First-principles data

r2SCAN shifted to the HSE06 gap predicts that monoclinic Na₂HoYS₄ [P2/m, No. 10] has a refractive index n (λ → ∞) of 2.21, an optical dielectric constant of 4.87, a RI at 589 nm of 2.31, a long-wavelength refractive-index anisotropy of 0.109, a birefringence Δn at 589 nm of 0.135 and an Abbe no. of 16.